Simulation summary

Within r²SCAN, monoclinic PtNi₆B₃ (space group P2₁/m, No. 11) is found to have a formation energy of -0.2 eV/atom. As measured, CrCl2 (Pnnm) has a formation enthalpy of -395 kJ/mol (orthorhombic). Within r²SCAN0, CrCl2 (space group Pnnm) is found to have a formation energy of -1.7 eV/atom. Within r²SCAN+rVV10 shifted to the HSE06 gap, orthorhombic CdTl₂GeO₄ (space group Pmn2₁, No. 31) is found to have a theoretical offset of the absorption onset above the band gap of 0.88 eV, a direct absorption onset at α = 10 μm⁻¹ of 3.10 eV, a direct-transition absorption coefficient α(589 nm) of 0.10 per μm and a η_max of an ideal 0.5 μm thick solar cell (direct transitions only) of 6.1 %. Within r²SCAN, a 2D form of GeO is found to have an EA of 2.9 eV. Within r²SCAN, monoclinic VSbO₅ (space group C2/c, No. 15) is found to have a mean Bader atomic volume of vanadium of 7.6 Å^3, a mean Bader atomic volume of antimony of 8.8 Å^3 and a mean Bader atomic volume of oxygen of 16.4 Å^3. Within r²SCAN, the (101) face of tetragonal In₂CuAgS₄ (space group I4̄, No. 82) (top layer Ag, then S and, on the other side, top layer S, then In) is found to have an avg. surface energy γs of 0.47 J m-2 and an average tensile surface stress (τ11 + τ22)/2 of -0.1 N/m. Within r²SCAN, tetragonal ZnCo₂Mn (space group P4/mmm, No. 123) is found to have a C11 of 218 GPa, a C12 of 113 GPa, a C13 of 108 GPa, a C33 of 213 GPa, a C44 of 126 GPa and a C66 of 154 GPa. Within DFT-LDA, Ni4GaAl3 (space group P4/mmm) is found to have an electronic density of states near the Fermi level (within about 0.2 eV) of 0.410 states/eV per atom. Within r²SCAN, tetragonal Al₈Cr₄Tb (space group I4/mmm, No. 139) is found to have a pressure derivative of the highest mode frequency of 5.8 cm-1/GPa, a mode Grüneisen parameter of the highest-frequency phonon of 1.44, a lowest Grüneisen parameter among modes from 50 cm-1 upward of 1.13 and a bulk modulus of 97 GPa. Within a dielectric-dependent hybrid with spin–orbit coupling, the lead hafnate/BaHfₓGe₁₋ₓO₃ (x = 0.75) heterojunction, pseudomorphic on PbHfO₃(001) is found to have a VBM of PbHfO₃ relative to BaHf₀.₇₅Ge₀.₂₅O₃ of 1.088 eV, a theoretical band gap Eg of PbHfO₃ of 3.484 eV and a theoretical band gap Eg of BaHf₀.₇₅Ge₀.₂₅O₃ of 5.854 eV. Na(Cs) in β-Cs₂I₄O₁₁ (position 4e, fractional coordinates 0.12, 0.25, 0.06, with the crystal's decomposition phases as atomic reservoirs) was studied in r²SCAN with HSE06 band edges, where its defect formation energy at the valence band maximum (q = 0) equals 0.82 eV, its defect formation energy at the valence band maximum (q = -1) equals 4.11 eV and its defect formation energy at the valence band maximum (q = -2) equals 6.71 eV. Within HSE, rhombohedral Bi₂SeS₂ (space group R3̄m, No. 166) is found to have a theoretical bandgap of 1.4 eV.